Within DFT-r2SCAN, LiNiSn [F-43m] is found to have an elastic shear modulus of 20 GPa and an elastic modulus (E) of 56 GPa.

Mg2Co2Sn [P4/mbm] was studied in DFT-r2SCAN, where its partial DOS of Co 3d states at EF per eV and Co atom equals 1.18, its partial DOS of Sn 5s states at EF per eV and Sn atom equals 0.062 and its partial DOS of Sn 5p states at EF per eV and Sn atom equals 0.43.

the interface between MoSi2 and Si(110), with interfacial Mg was studied in DFT-r2SCAN, where its specific interface energy γi equals 1.65 J/m².

Within DFT-PBEsol, In4AlBi3Sb2 [C2] is found to have a volume of 35 A^3/atom.

monoclinic K2DySbTe4 [No. 10] was studied in r2SCAN+rVV10, where its formation energy from the elements equals -1.1 eV atom⁻¹.

Co5B16 [Pmma] was studied in DFT-r2SCAN, where its resistivity × MFP, worst axis equals 29.0 ×10⁻¹⁶ Ω m².

cubic La12Rh6In [No. 204] was studied in DFT-r2SCAN, where its Fermi-level density of states equals 0.93 per eV per atom.

cubic VMo3 [No. 225] was studied in DFT-r2SCAN, where its near-Fermi-level density of states (DOS, window half-width ≈ 0.2 eV) equals 0.512 states/eV per atom, its mean Fermi velocity ⟨vF⟩ equals 6.643 10⁵ m/s, its intraband plasma frequency ωp (isotropic average) equals 7.526 eV and its orientationally averaged ρλ figure of merit equals 7.331 10⁻¹⁶ Ω m².